Sr2RhO4 (I41/acd, No. 142), Cu at infinite dilution by DFT (r2SCAN) (remark: it replaces Rh; with a chemical potential of -1.2 eV for the replaced atom) → heat of solution with respect to the pure elemental solute -0.04 eV